First-principles data

| Compound | Space group | Method | Remark | Result |
|---|---|---|---|---|
| rock salt CrN | - | PET-OMat-S (machine-learned potential) | not the ground state | unit cell volume 70.33 Å³; number of formula units Z 4 |
| SrMg3 | Fm-3m | DFT (r2SCAN) | - | unit cell volume 453.3 Å³; number of atoms in the cell 16; volume per atom 28.33 Å³ |
| Ba2P7Cl | P21/m | r2SCAN+rVV10 | - | unit cell volume (20 atoms) 504.6 Å³ |
| K3Pt4In2 | Imma | DFT (r2SCAN) | - | unit cell volume (36 atoms) 782.6 Å³ |
| YCu4Hg | F-43m | DFT (r2SCAN) | - | unit cell volume (Z = 4) 365.5 Å³ |
| FeCoPt2 | P4/mmm | DFT (r2SCAN) | - | unit cell volume 54.52 Å³; number of formula units Z 1; volume per atom 13.63 Å³ |
| AuSnBi | F-43m | PET-OMat-S (machine-learned potential) | - | unit cell volume (12 atoms) 334.5 Å³ |
| Al3Si5As3 | R3m | DFT (r2SCAN) | - | unit cell volume (hexagonal axes) 1428 Å³; number of formula units Z 6 |